crystal  space group  method  result
ZrNi3Ge2  C2/m  r²SCAN  unit cell volume (36 atoms) 498.2 Å³
ScAl3N4  Cm  PET-OMat-S+D3(BJ) (machine-learned potential)  unit cell volume 361.3 Å³; number of formula units Z 4
CuAg2Sn4  C2/m  r2SCAN+rVV10  unit cell volume 303.7 Å³; number of formula units Z 2; volume per atom 21.69 Å³
Cs(O2)2Cl  Cm  r²SCAN  unit cell volume 274.0 Å³; number of atoms in the cell 12; volume per atom 22.83 Å³
K3CrNp3S8  R-3m  r2SCAN+rVV10  unit cell volume (hexagonal axes, Z = 3) 1202 Å³
Bi2Te2O7  C2/m  r²SCAN  unit cell volume 370.5 Å³; number of formula units Z 2
LiTlGe  F-43m  PBEsol  unit cell volume 265.3 Å³; number of formula units Z 4
Sr3NbO4  Pm-3m  PBEsol  unit cell volume (Z = 1) 118.1 Å³
Ge2C  P3m1  r²SCAN  unit cell volume (Z = 2) 90.88 Å³; volume per atom 15.15 Å³
Sb2Se2Te  R-3m  r2SCAN+rVV10  unit cell volume (hexagonal axes) 433.7 Å³; number of atoms in the cell 15
Hg2SnGeAs4  I-4  HSE06  unit cell volume 430.2 Å³; number of formula units Z 2
CuMgMo2N3  Pm  r²SCAN  unit cell volume (Z = 10) 709.8 Å³
WSnF5  C2/c  PBEsol  unit cell volume (Z = 4) 423.6 Å³
Ta2W4Mo  R-3m  EAM (force field)  unit cell volume (hexagonal axes) 343.7 Å³; number of formula units Z 3
NpPd2Sb  P21/c  r2SCAN+rVV10  unit cell volume (16 atoms) 335.4 Å³
half-Heusler LiMgP  F-43m  r2SCAN+rVV10  unit cell volume 213.0 Å³; number of atoms in the cell 12
Ca4Bi2O  I4/mmm  r²SCAN  unit cell volume 371.7 Å³; number of formula units Z 2; volume per atom 26.55 Å³
ordered KLaS0.5Se1.5  P3m1  r²SCAN  unit cell volume 253.9 Å³; number of atoms in the cell 8; volume per atom 31.74 Å³
rock-salt KBr  -  PBEsol  unit cell volume 278.1 Å³; number of formula units Z 4
BaCaPI  Pmm2  PBE  unit cell volume (Z = 1) 179.7 Å³
SrCaSn2Te4  P2/m  r2SCAN+SOC  unit cell volume 273.8 Å³; number of atoms in the cell 8; volume per atom 34.22 Å³
MgCd2ZnS2O2  Pm  LDA  unit cell volume 139.2 Å³; number of formula units Z 1; volume per atom 17.40 Å³
SbTe  P-3m1  vdW-DF3-opt2  unit cell volume (12 atoms) 386.5 Å³
Ru2In3Pb  Pmna  MACE-MPA-0 (machine-learned potential)  unit cell volume (12 atoms) 267.9 Å³